First-principles data

FeAu3O6 in C2/m, monoclinic
functional: r²SCAN+U and HSE06
highest polar LO phonon frequency: 746 1/cm

Mg8Hg7Zn16SnS32 in P-42m, (110) surface
functional: r2SCAN meta-GGA
E_surf: 0.42 J m⁻²

UCr2Al20 in Fd-3m, cubic, (111) surface, U termination above 3 Al
functional: r2SCAN meta-GGA
electron work function: 3.83 eV

spinel Tm2CdS4
functional: r2SCAN meta-GGA
dimensionless Fröhlich coupling strength for electrons: 1.03
electron polaron binding energy: 37 meV
polaron-renormalized electron effective mass: 0.31 m₀
Fröhlich α (holes): 1.98
binding energy of the hole polaron: 73 meV
hole polaron effective mass: 1.6 m₀

MnHfCl6 in R-3, rhombohedral
functional: HSE06 hybrid DFT
calculated min. direct gap: 4.51 eV
calculated Eg^SOC: 4.48 eV

VIrSi in P-6m2, hexagonal
functional: HSE06 hybrid DFT
calculated Eg: 0.00 eV

Zr2Pt2GaBi in I-42d, tetragonal, H_i defect
functional: r²SCAN with HSE06 band edges
(+/−) defect level above the top of the valence band: 0.91 eV
(+/−) defect level below the bottom of the conduction band: 0.33 eV

vanadium(III) oxyfluoride in Pmn21, orthorhombic
functional: r²SCAN+U
shear elastic modulus: 73 GPa
Young's modulus (Y): 190 GPa

perovskite TmVO3
functional: HSE06 hybrid DFT
remark: 4f moments left out
maximum magnitude of the atomic-sphere moment μ(V): 1.48 Bohr magnetons
experiment: ordered moment = 1.2 μB (distorted perovskite, for V, 4.2 K, neutron diffraction)

perovskite Ti3AlC(100)/tetragonal TaAs(001)
functional: r²SCAN+rVV10
minimum atom–atom distance between film and substrate: 2.10 Å
ΔΦ (Ti3AlC relative to TaAs): -0.05 eV

VMo in Cmmm
functional: r2SCAN meta-GGA
reflectance at 450 nm: 54 %
reflectance at 550 nm: 60 %
reflectance at 633 nm: 60 %
reflectance at 650 nm: 61 %

Mg6Pt5Cu in P2/m, monoclinic
functional: r2SCAN meta-GGA
elastic modulus c46: 14.6 GPa

In8Ga3AlAs12 in P1, (-331) surface
functional: r2SCAN meta-GGA
E_surf: 0.62 J m⁻²

LiSbO2 in P21/c
functional: HSE06 hybrid DFT
calculated min. direct gap: 4.34 eV
calculated Eg^SOC: 4.16 eV
calculated direct band gap with SOC: 4.33 eV

KRbLi2Te2 in P4mm
functional: DFT (PBEsol)
calculated Eg: 2.35 eV

Li3SmSb2 in P-3m1, trigonal, Va_Sm defect
functional: HSE06 hybrid DFT
remark: further charges may be stable; 4f levels left out
(0/−) defect level above the top of the valence band: 0.00 eV
(0/−) defect level below the bottom of the conduction band: 0.07 eV
(−/2−) defect level above the top of the valence band: 0.02 eV
(−/2−) defect level below the bottom of the conduction band: 0.06 eV
(2−/3−) defect level above the top of the valence band: 0.04 eV
(2−/3−) defect level below the bottom of the conduction band: 0.03 eV